Computed values

MgTaIrZn (space group F-43m) by DFT-PBEsol -> frequency of the lowest Γ-point optical mode (negative values denote imaginary frequencies) 112.8 cm⁻¹
SrMgZrPt2 (space group I-4m2) by DFT-PBEsol -> frequency of the lowest Γ-point optical mode (negative values denote imaginary frequencies) 92.64 cm⁻¹, phonon-limited in-plane resistivity ρ_ab at 300 K 44.82 μΩ-cm, phonon-limited electrical resistivity ρ_c at 300 K 52.44 μΩ-cm, λ_ep 0.391, electronic mean free path at T = 300 K 4.289 nm
Cr2CSn (space group P63/mmc) by SevenNet-0 (machine-learned potential) -> frequency of the lowest Γ-point optical mode (negative values denote imaginary frequencies) 59.29 cm⁻¹
chalcopyrite copper aluminium diselenide by DFT-r2SCAN -> frequency of the lowest Γ-point optical mode (negative values denote imaginary frequencies) 64.55 cm⁻¹, one-third of the trace of the high-frequency dielectric tensor 6.955, mean long-wavelength refractive index 2.637; vs experimental value: electronic permittivity = 6.3 (chalcopyrite, from refractive index squared), refractive index = 2.6 (chalcopyrite)
Mg3Zn4Se7 (space group R3m) by DFT-PBEsol -> frequency of the lowest Γ-point optical mode (negative values denote imaginary frequencies) 25.99 cm⁻¹, average κ_L at 300 K 10.15 W/(m K), 300 K lattice thermal conductivity (LTC) transverse to the c axis 10.77 W/(m K), c-axis κ_lat at 300 K 8.912 W/(m K), directionally averaged lattice thermal conductivity at 300 K without isotope scattering 10.62 W/(m K)
BaIr2Cu (space group R3m), -2.4% biaxial strain in the (0001) plane by PET-OMat-S (machine-learned potential) -> frequency of the lowest Γ-point optical mode (negative values denote imaginary frequencies) 57.31 cm⁻¹
Y2Ga2Ge2N (space group I4/mmm) by PET-OMAD-S (machine-learned potential) -> frequency of the lowest Γ-point optical mode (negative values denote imaginary frequencies) 70.66 cm⁻¹
Co4Mn3Fe (space group Im-3m) by DFT-PBEsol -> frequency of the lowest Γ-point optical mode (negative values denote imaginary frequencies) 180.0 cm⁻¹
CsScS2 (space group P-3m1) by PET-OMat-S+D3(BJ) (machine-learned potential) -> frequency of the lowest Γ-point optical mode (negative values denote imaginary frequencies) 57.62 cm⁻¹, average κ_L at 300 K 4.299 W/(m K), 300 K lattice thermal conductivity (LTC) transverse to the c axis 4.909 W/(m K), c-axis κ_lat at 300 K 3.078 W/(m K), directionally averaged lattice thermal conductivity at 300 K without isotope scattering 4.307 W/(m K)
Cd2Hg2STe3 (space group P3m1) by DFT-PBEsol -> frequency of the lowest Γ-point optical mode (negative values denote imaginary frequencies) 16.49 cm⁻¹
CaMnF6 (space group R-3) by DFT-PBEsol (remark: doubtful: two programs disagree under PBEsol) -> frequency of the lowest Γ-point optical mode (negative values denote imaginary frequencies) 76.16 cm⁻¹
Au3Ag (space group Pmm2) by DFT-PBEsol -> frequency of the lowest Γ-point optical mode (negative values denote imaginary frequencies) 47.55 cm⁻¹
Cd2SrWO6 (space group C2/m) by DFT-PBEsol (remark: doubtful: two programs disagree under PBEsol) -> frequency of the lowest Γ-point optical mode (negative values denote imaginary frequencies) 23.54 cm⁻¹
cubic Cs2NaAlF6 (space group Fm-3m), +1% biaxial strain in the (001) plane by DFT-r2SCAN -> frequency of the lowest Γ-point optical mode (negative values denote imaginary frequencies) 85.27 cm⁻¹
RbMnSe2 (space group I-4m2) by DFT-PBEsol -> frequency of the lowest Γ-point optical mode (negative values denote imaginary frequencies) 75.89 cm⁻¹
La6As3P (space group Cm), +0.5% uniaxial strain along [100] by DFT-PBEsol -> frequency of the lowest Γ-point optical mode (negative values denote imaginary frequencies) 61.84 cm⁻¹